First-principles data

| Formula | Symmetry | Theory | Remark | Bulk over shear modulus | Longitudinal sound speed [km/s] | Transverse sound speed [km/s] | Mean sound speed [km/s] | Debye temperature [K] | Minimum lattice thermal conductivity [W/(m K)] |
|---|---|---|---|---|---|---|---|---|---|
| rhombohedral CaNiSrZn | R3m, #160 | r2SCAN+rVV10 | metallic, and in good metals electrons carry most of the heat | 2.51 | 3.50 | 1.79 | 2.00 | 195 | 0.42 |